A15 V3Co, (221)-oriented surface, no spin by DFT-r2SCAN -> work function 3.94 eV
FeCoP [F-43m], (100)-oriented surface by DFT-r2SCAN -> work function 4.13 eV
Nb2Se, (100) slab, about 14 Å thick by MS-PBEl -> work function 3.80 eV
TiNi2Cu [Pmmn], (100)-oriented surface, 6.3 Å film by DFT-HSE06 -> work function 4.44 eV
Cu3FeS4 [I-42m], (001) surface, ending in half a plane of Cu over 2 S by DFT-r2SCAN -> work function 6.11 eV
C15 LaMg2 [Fd-3m], (100)-oriented surface by DFT-r2SCAN -> work function 3.18 eV
Zr2Ta3Ir [P6_3/mmc], (0001)-oriented surface, outermost layer a half layer of Zr, subsurface 3 Ta by DFT-r2SCAN -> work function 3.71 eV
Ba2Au2Sn [Immm], (010) surface, 9.6 Å film by r2SCAN+SOC -> work function 3.30 eV
Po5Te4I [C2/m], (100)-oriented surface by r2SCAN+rVV10 -> work function 4.92 eV
Ba5Ga5Sn [P-6m2], (10-10)-oriented surface, outermost layer 2 Ba, subsurface 2 Ga by DFT-r2SCAN -> work function 2.35 eV
Ni2As [Fm-3m], (111)-oriented surface, 15.6 Å film by DFT-r2SCAN -> work function 4.82 eV
Ti2GaAl4Ge [C2/m], (31-2) surface by DFT-r2SCAN -> work function 4.24 eV
Mg3TaRh4 [Pmmm], (001) surface, ending in MgRh over Mg by DFT-r2SCAN -> work function 4.24 eV
Nb5Al3 [I4/mcm], (101)-oriented surface, 6.8 Å film by vdW-DF3-opt2 -> work function 4.53 eV
Zr3NiPt2ZnAl2 [Amm2], (011) surface, ending in Zn over ZrNiAl by DFT-r2SCAN -> work function 4.25 eV
NaSnBr3, sulfur on the bromine site (next to 3 Na and 3 Sn) in a sheet, 1 in 12 by DFT-PBEsol (remark: doubtful) -> work function 5.90 eV
RuIrPdPt [P4mm], (001)-oriented surface, outermost layer Pt, subsurface Ru by DFT-r2SCAN -> work function 5.23 eV
SrAu2Ga2Sn [P-3m1], (11-20) surface, 6.8 Å film by DFT-PBEsol -> work function 3.89 eV
YSi2 [P6/mmm], (11-20)-oriented surface by DFT-r2SCAN -> work function 3.79 eV; vs experimental value: YSi2 (phase not stated): work function 3 eV
Zr5CuBi3 [P63/mcm], (0001) surface by DFT-r2SCAN -> work function 3.33 eV
TiMnPd6 [P4/mmm], (100)-oriented surface, outermost layer 4 Pd, subsurface TiMnPd2 by DFT-r2SCAN -> work function 4.76 eV
La2In [Pnma], (010)-oriented surface, 5.5 Å film by DFT-HSE06 -> work function 2.86 eV
RuGa3 [P42/mnm], (100) surface, ending in 2 Ga over RuGa2 by DFT-r2SCAN -> work function 4.27 eV
BaCu8P4 [I4/m], (350)-oriented surface, outermost layer 2 Cu (out of BaCu4), subsurface 2 P (out of Cu2P2), 2 Cu (out of Cu2P2), 2 Cu (out of BaCu4) and Cu2P2 by DFT-r2SCAN -> work function 4.58 eV